Simulation summary

crystal	symmetry	case	theory	remark	result
MgCd₇SSe₇	P3m1	-	r2SCAN+SOC	-	calculated band gap 1.12 eV
HfSnS2Te2	Cm	neutral Sn vacancy (next to 4 S and 2 Te), 36-atom cell	r2SCAN+SOC	doubtful: the average over energy may be far from the value at the Fermi level itself, and can even change the other way	density of states within about 0.4 eV of the Fermi level 0.127 states/eV per atom
hexagonal tungsten disulfide (0001) covered by rhombohedral lanthanum aluminate (101̄1), fit 2	-	-	r2SCAN+rVV10	-	work of separation 0.400 J/m²; shortest distance across 2.96 Å; interface dipole 0.0258 eV
InSbSe₄	P2/m	holes	r2SCAN + SOC	The undoped crystal's own electrons and holes change the coefficient by 10 μV/K or more up to 10²⁰ per cm³ at 300 K, up to 10²¹ at 600 K and up to 10²¹ at 900 K, and the second set's often at heavier doping and lower temperature too. Those values, of which some even have their sign reversed, hang on the overlap, and on giving electrons and holes the same relaxation time. r2SCAN can close a real gap. HSE06 gives these bands a gap of 0.11 eV	Seebeck coefficient at 600 K (doping 1e+18 per cm³) 6 μV/K; Seebeck coefficient at 600 K (doping 1e+19 per cm³) 7 μV/K; Seebeck coefficient at 600 K (doping 1e+20 per cm³) 21 μV/K; Seebeck coefficient at 600 K (doping 1e+21 per cm³) 73 μV/K
Lu₂Ge₂O₇	P1̄	Ge vacancy, Wyckoff 2i, at 0.3 0.33 0.73 in direct coordinates	HSE06 hybrid DFT	further charges may be stable	transition level above valence band (-2/-4) 2.98 eV; transition level below conduction band (-2/-4) 2.32 eV
CdCo3O4	P-4m2	-	DFT (PBEsol)	not the ground state	lowest optical phonon at the zone centre (negative if imaginary) 46.53 cm⁻¹
tetragonal tungsten disilicide (110) deposited on trigonal lanthanum oxide (0001)	-	-	r2SCAN+rVV10 with HSE06 band edges	this method failed a lab check: a barrier's change between two metals on one substrate	electron barrier 1.96 eV; hole barrier 3.32 eV
C-type Sc₂O₃	-	interstitial H	r2SCAN meta-GGA	-	metastable transition level above valence band (+1/0) 4.41 eV; metastable transition level above valence band (0/-1) 1.52 eV